Computed values

compound, symmetry, functional, volume of the conventional unit cell [Å³], number of atoms in the cell
Hg3Mg3S5Te, P3m1, SCAN+rVV10, 301.9, 12